Calculated properties

## C6H8N3O5Re (P-1)
HSE06+D3(BJ) results
cell volume V: 471.5 Å³
number of formula units Z: 2